Computed values

rhombohedral pyrochlore La$_3$O$_{14}$Sb$_3$Zn$_2$ by r2SCAN => first-order pressure coefficient of the electronic gap 37.2 meV/GPa, calculated band gap volume deformation potential -6.18 eV, calculated volume deformation potential of the minimum direct band gap -6.18 eV, bulk modulus (K) 166 GPa
1:2 ordered perovskite Ba$_3$MgO$_9$Ta$_2$ by r2SCAN => root-mean-square displacement of Ba along one axis at 298 K 0.075 angstrom, root-mean-square displacement of Mg along one axis at 298 K 0.071 angstrom, root-mean-square displacement of Ta along one axis at 298 K 0.053 angstrom, root-mean-square displacement of O along one axis at 298 K 0.081 angstrom
Mg$_4$Sc (space group No. 166) by r2SCAN => calculated band gap 0.0 eV
Ca$_6$CuPd$_5$ (space group No. 71) by r2SCAN => calculated band gap 0.0 eV
BaNpO$_2$(PO$_4$)·H$_2$O (space group No. 14) by r²SCAN+U => EFG tensor eigenvalue V$_{zz}$ for Ba 8.10 ×10²¹ V/m², EFG asymmetry parameter η at the Ba site 0.40, Ba quadrupolar coupling constant C$_Q$ (absolute value) 46.2 MHz, frequency of the uppermost Ba NQR line 23.7 MHz, EFG tensor eigenvalue V$_{zz}$ for P 3.08 ×10²¹ V/m², EFG asymmetry parameter η at the P site 0.82
MgNiO2 (space group I41/amd) by r²SCAN+U => magnesium phonon band centre 344 cm⁻¹, nickel phonon band centre 234 cm⁻¹, oxygen phonon band centre 440 cm⁻¹
BeP$_4$Si$_2$Zn (101) surface (space group No. 82), terminated by half a plane of Zn, with P beneath, from the bulk band edges by HSE06 => VBM depth below vacuum 5.8 eV
Ge$_7$SnTe$_8$ (space group No. 160), neutral vacancy on the Te sublattice (V$_{Te}$), 3a site (0, 0, 0.76), Te-rich conditions by r²SCAN+rVV10 => E$_{form}$ 2.1 eV
Nb$_3$O$_8$V (space group No. 8) by r²SCAN+U => Nb 4d electron count per atom (filled states) 2.7, centre of gravity of the occupied Nb 4d states with respect to the Fermi energy -6.35 eV, V 3d electron count per atom (filled states) 3.3, centre of gravity of the occupied V 3d states with respect to the Fermi energy -1.95 eV, O 2p electron count per atom (filled states) 4.9, centre of gravity of the occupied O 2p states with respect to the Fermi energy -5.83 eV
Ag$_2$Cl$_6$Mo (0001) surface (space group No. 148) by r²SCAN+rVV10 => specific surface energy 0.2 J/m²
BeCdS$_4$Zn$_2$ (space group No. 156), lattice parameters set to MgBeZn$_2$S$_4$ values by PET-OMat-S (machine-learned potential) => frequency of the lowest Γ-point optical mode (negative values denote imaginary frequencies) 41.85 cm⁻¹
P$_2$Zn (001) surface (space group No. 92) by band alignment in G0W0 (on r²SCAN's bands) => surface ionization energy (G0W0) 5.75 eV, surface one-shot GW electron affinity at the most stable facet 3.52 eV
CoHf$_2$Sc (space group No. 63) by r2SCAN => mean Sc spin moment together with the spin it induces in its surroundings 0.32 μB, mean Co spin moment together with the spin it induces in its surroundings 0.04 μB
O$_4$SnZr (space group No. 65), for T = 600 K by r2SCAN => ω at 50% κ$_{ph}$ accumulation (100 nm grains) 119 cm⁻¹, ω at 90% κ$_{ph}$ accumulation (100 nm grains) 288 cm⁻¹
AgAuS (space group P21/m), holes by r²SCAN + spin-orbit coupling (remark: The undoped crystal's own electrons and holes change the coefficient by 10 μV/K or more up to 10¹⁸ per cm³ at 600 K and up to 10¹⁹ at 900 K, and the second set's often at heavier doping and lower temperature too. Those values, of which some even have their sign reversed, hang on the gap, and on giving electrons and holes the same relaxation time. r2SCAN usually makes a gap too narrow. HSE06 gives these bands a gap of 0.75 eV) => thermoelectric power at room temperature and a carrier density of 1e+18 cm⁻³ 410 μV/K, thermoelectric power at room temperature and a carrier density of 1e+19 cm⁻³ 227 μV/K, thermoelectric power at room temperature and a carrier density of 1e+20 cm⁻³ 97 μV/K, thermoelectric power at room temperature and a carrier density of 1e+21 cm⁻³ 31 μV/K
HfTi2N2 (space group Immm) by r2SCAN => Debye temperature Θ$_D$ from the average sound velocity 596.1 K